{"formula": "CaTiTeO6", "sg": "#149", "xc": "r2SCANh", "magnetization M [Bohr magnetons per atom]": 0.0}
{"formula": "FeAl15Sn8O32", "sg": "P1", "xc": "HSEsol", "remark": "the magnetic order is undecided", "magnetization M [Bohr magnetons per atom]": 0.1}
{"formula": "Na2CaUCl8", "sg": "#10", "xc": "r2SCAN+U", "magnetization M [Bohr magnetons per atom]": 0.2}
{"formula": "ScRu2B3", "sg": "#63", "xc": "r²SCAN", "magnetization M [Bohr magnetons per atom]": 0.0}
{"formula": "Li2AgMnCl6", "sg": "#1", "xc": "r2SCAN+U", "magnetization M [Bohr magnetons per atom]": 0.4}
{"formula": "Sr3Al2P4", "sg": "#15", "xc": "r2SCAN+rVV10", "magnetization M [Bohr magnetons per atom]": 0.0}
{"formula": "rock-salt GaN", "sg": "#225", "xc": "HSE06+D3", "magnetization M [Bohr magnetons per atom]": 0.0}
{"formula": "FrAgPuSe3", "sg": "Cmcm", "xc": "r2SCAN+rVV10", "magnetization M [Bohr magnetons per atom]": 0.0}
{"formula": "Ba3Ga3N5", "sg": "C2/c", "xc": "r2SCAN+rVV10", "magnetization M [Bohr magnetons per atom]": 0.0}
{"formula": "NaFe7Co16Sn7P", "sg": "#216", "xc": "r²SCAN", "magnetization M [Bohr magnetons per atom]": 1.3}
{"formula": "SrPtO3", "sg": "Cmcm", "xc": "r²SCAN", "magnetization M [Bohr magnetons per atom]": 0.0}
{"formula": "RbTl2CeCl6", "sg": "P21/c", "xc": "r2SCAN+U", "magnetization M [Bohr magnetons per atom]": 0.1}